Calculations on 51R-SiC with r²SCAN yield a maximum longitudinal piezoelectric coefficient e_33* of 0.11 C/m², a largest longitudinal piezoelectric modulus d of 0.2 pC/N, a maximum shear piezoelectric coefficient d of 0.2 pC/N, an absolute value of the hydrostatic piezoelectric modulus d_h of 0.1 pC/N, a maximum g_33 over all directions of 2.2 mV m/N and a max. coupling kt² of 0.0 %.

With r²SCAN, we obtain for Zn in an interstitial position in melt-quenched amorphous Hf33.33O66.67 (at.%) (site average, E_F = 0 at the VBM, chemical potential of Zn set to hcp bulk) (remark: the same calculation in HSE06 failed its lab check; a learned potential made the glass) a defect formation energy (q = +2) of -3.55 eV, a defect formation energy (q = +1) of -0.03 eV and a defect formation energy (q = 0) of 2.51 eV.

With r²SCAN, we obtain for a (103)-oriented Li2U3O7(PO4)2 surface (I41/amd) (top layer O, then Li, UO3 (out of U2O5), O, P, O, UO2 (out of U2O5), O, OP and UO4, from the bulk band edges) a surface ionization energy of 6.18 eV.

Calculations on Zr6Mn7 (C2/m) with r²SCAN yield a net magnetic moment μ of 0.53 Bohr magnetons per atom.

With r²SCAN, we obtain for a (10-14)-oriented ScWC2 surface (P63/mmc) a surface energy of 2.26 J/m².

With r²SCAN, we obtain for LaCuAl3 (I4mm) an imaginary part of the interband dielectric function at 0.5 eV of 48, an imaginary part of the interband dielectric function at 0.75 eV of 42, an imaginary part of the interband dielectric function at 1 eV of 33, an imaginary part of the interband dielectric function at 1.25 eV of 33, an imaginary part of the interband dielectric function at 1.5 eV of 27 and an imaginary part of the interband dielectric function at 2 eV of 25.

Calculations on MnFe2Pd (Immm) with r²SCAN yield a net magnetic moment μ of 2.51 Bohr magnetons per atom.

With r²SCAN, we obtain for TiRu4Sn3 (I4/mmm) an EFG tensor eigenvalue V_zz for Ti of -0.06 ×10²¹ V/m², an EFG asymmetry parameter η at the Ti site of 0.00, an absolute value of the nuclear quadrupole coupling constant of titanium of 0.334 MHz, a highest ν_NQR(Ti) of 0.072 MHz, an EFG tensor eigenvalue V_zz for Ru of 0.95 ×10²¹ V/m² and an EFG asymmetry parameter η at the Ru site of 0.23.